First-principles data

r2SCAN+rVV10 gives Ta(O2)F5 (Imm2) a Ta-site V_zz of 60.2 ×10²¹ V/m², an EFG asymmetry parameter η at the Ta site of 0.01, a magnitude of the Ta quadrupole coupling constant of 4613 MHz and a maximum tantalum nuclear quadrupole resonance (NQR) frequency of 988 MHz.
r2SCAN+rVV10 gives KGdSe4 (P4/nbm) an antiferromagnetic transition temperature of 2.1 K, a molecular-field ordering temperature of 8.4 K, a Curie-Weiss temperature θ_CW of -16 K, an energy width of the spin-wave spectrum of 0.57 meV and a maximum magnon velocity v_max of 0.22 km s⁻¹.